Compound	Space group	Theory	Remark	Theoretical SOC-corrected band gap [eV]
Pt4La2LiSi3	No. 115	r²SCAN	-	0.00
PuTe2Se	Cmcm	r2SCAN+rVV10	-	0.00
K4YAc3O8	R-3m	HSE06	-	4.14
SrIrPtSn2	P4/nmm	r²SCAN	-	0.00
SrCaAg2Bi2	P-3m1	HSE06	-	0.00
Tl2Hg2Se	No. 166	HSE06	-	0.00
Al20Cr2U	No. 227	r²SCAN	-	0.00
SrZrBi2	R-3m	HSE06	-	0.00
Bi2GaAu4Sb	No. 10	r²SCAN	-	0.00
ReTb2C2	No. 62	r²SCAN	4f levels left out	0.00
Nb2TeSe8	No. 97	r2SCAN+rVV10	-	0.00
Y6Si2TeSe3	No. 12	HSE06	-	0.00